Computed values

Crystal	Space group	System	Method	Remark	Result	experiment
BaPt3Si	P4mm	-	r²SCAN	-	cell volume per atom 19.7 Å3/atom	-
Ni6Cd2PbTe3O18	P63/m	-	HSE	-	size of the largest magnetic moment inside any nickel atomic sphere 1.70 μ_B	-
Sb2SO6	Ccce	-	GGA-PBEsol	-	onset of the high-absorption region (α ≥ 10/μm) 3.061 eV; reflectance R at λ = 589 nm 21.01 %; refractive index at 589 nm 2.693; optical extinction coefficient at a wavelength of 589 nm 0.006; refractive index at 193 nm 1.931; optical extinction coefficient at a wavelength of 193 nm 1.736	-
Hf3SSe2Te3	P3m1	-3% biaxial strain in the (0001) plane	rVV10	-	cell volume per atom 26.7 Å3/atom	-
diyttrium trisulfide (Y2S3)	P21/m	-	HSE	-	calculated smallest valence-to-conduction band separation at the same k-point 2.00 eV; bandgap calculated with spin–orbit coupling (SOC) 1.99 eV	Y2S3 (monoclinic, P21/m): band gap 2.58 eV
Re2BiO6	C2/c	electron transport	r2SCAN + SOC	The undoped crystal's own electrons and holes change the coefficient by 10 μV/K or more up to 10²¹ per cm³ at 300 K, up to 10²¹ at 600 K and up to 10²¹ at 900 K, and the second set's often at heavier doping and lower temperature too. Those values hang on the overlap, and on giving electrons and holes the same relaxation time. r2SCAN can close a real gap. HSE06 gives these bands no gap	highest power factor normalised by the relaxation time at 300 K 1.1 ×10¹⁰ W/(m K² s); highest power factor normalised by the relaxation time at 600 K 1.6 ×10¹⁰ W/(m K² s); highest power factor normalised by the relaxation time at 900 K 0.95 ×10¹⁰ W/(m K² s)	-
PtPSe4	C2/m	-	r2SCAN+rVV10	-	cell volume per atom 21.4 Å3/atom	-
Al8Co2Fe	Immm	-	r²SCAN	-	relative change in magnetic moment per unit volumetric strain, (dM/M)/(dV/V) 2.27; bulk modulus 128 GPa	-
AlNi2Ti2Sb	I-42d	-	r²SCAN	without LO-TO splitting	highest phonon wavenumber at q = 0 (without LO–TO splitting) 360 1/cm	-
CaSrNBr	R3m	-	r²SCAN	-	energy above the ground-state hull 16 meV per atom; cohesion energy 4.06 eV/atom; crystallographic density D_x 4.11 g/cm³	-
TaNb6Ga	Pm-3	(210) surface	r²SCAN	-	surface energy γ 2.41 J/m2	-
Na2Sn3I8	C2/m	-	r2SCAN+rVV10	-	main component V_zz of the EFG tensor at Na 0.21 ×10²¹ V/m²; quadrupole asymmetry parameter for sodium 0.07; absolute value of the nuclear quadrupole coupling constant of sodium 0.537 MHz; highest ν_NQR(Na) 0.269 MHz	-
RuVNb4	P4/mmm	-	SevenNet-0 (machine-learned potential)	-	isotropic shear modulus μ (Hill approximation) 19.77 GPa; Young's modulus (Voigt–Reuss–Hill average) 57.32 GPa; C11 228.3 GPa; C12 184.1 GPa; C13 173.4 GPa; C33 201.3 GPa	-
SiO2(100) [P41212]/KNdTe2(10-14) interface	-	-	r2SCAN+rVV10	-	shortest nearest-neighbour distance across the interface 2.13 Å	-
SrCaY2S4	P2/m	-	r²SCAN	-	elastic tensor component C44 65.0 GPa; elastic tensor component C55 65.0 GPa; elastic tensor component C66 51.2 GPa; elastic tensor component C15 -22.2 GPa; elastic tensor component C25 21.9 GPa; elastic tensor component C35 0.2 GPa	-
glassy Al30.5La7.1Si2O60.4	-	-	r2SCAN+rVV10	a learned potential made the glass; this method failed its lab check; its conductivities tend to be low	harmonic (Allen-Feldman) thermal conductivity at 100 K 0.429 W m⁻¹ K⁻¹; harmonic (Allen-Feldman) thermal conductivity at 150 K 0.648 W m⁻¹ K⁻¹; harmonic (Allen-Feldman) thermal conductivity at 200 K 0.815 W m⁻¹ K⁻¹; harmonic (Allen-Feldman) thermal conductivity at 250 K 0.938 W m⁻¹ K⁻¹; harmonic (Allen-Feldman) thermal conductivity at 400 K 1.15 W m⁻¹ K⁻¹; harmonic (Allen-Feldman) thermal conductivity at 500 K 1.21 W m⁻¹ K⁻¹	-